DFT results

Q: What does HSE06 give for NiMnF4 (P-421m, #113)?
A: The net moment is 0.00 μB/formula unit.

Q: What does r2SCAN give for Ti5Mn4 (I4/mmm, #139)?
A: The magnetic moment is 1.48 μB per formula unit.

Q: What does r2SCAN give for CrPd3 (I4/mmm)?
A: The total magnetization is 0.00 μB per formula unit.

Task: estimate the rev-vdW-DF2 result for Tl2LuPtTe4 (R-3m, #166).
Answer: magnetic moment 0.00 μB/formula unit

Task: estimate the r²SCAN+rVV10 result for Mn2Fe6O11 (P1, #1).
Answer: total magnetization 2.00 μB per formula unit

Task: estimate the r²SCAN+D4 result for Zr3Te2 (I4/mmm).
Answer: magnetic moment 0.00 μB per formula unit

Task: estimate the r2SCAN result for Rb3Ba2NpO6 (C2/m).
Answer: magnetic moment 2.00 μB/formula unit

Q: What does r2SCAN give for KZnMnF6 (Fddd, #70)?
A: The net magnetisation per formula unit is 4.00 μ_B.

Task: estimate the BEEF-vdW result for MoFeCoSi (F-43m, #216) (remark: another spin order may be lower).
Answer: magnetic moment 2.75 μB/formula unit

Q: What does r2SCAN give for orthorhombic antiperovskite Ca3SiO (Pnma, #62)?
A: The magnetic moment is 0.00 μB/formula unit.

Task: estimate the r2SCAN result for MnPt2Zn (Pmmm, #47).
Answer: net moment per formula unit 0.00 μB

Q: What does r2SCAN give for TiO(SO4) (titanium oxysulfate) (Pnma, #62)?
A: The net moment is 0.00 μB/formula unit.

Task: estimate the rVV10 result for rutile FeF2 (P42/mnm) (remark: in its own antiferromagnetic order).
Answer: total spin moment 0.00 μB/formula unit

Task: estimate the optB86b-vdW result for Tl3BO3 (thallium(I) orthoborate) (P63/m, #176).
Answer: net magnetic moment 0.00 μB per formula unit

Q: What does r2SCAN give for Ca5Co3Si4O16 (P-1, #2)?
A: The net magnetic moment is 0.00 μB per formula unit.

Q: What does LDA give for CoSb2O6 (P42/mnm) (remark: in its own antiferromagnetic order)?
A: The net magnetisation per formula unit is 0.00 μ_B.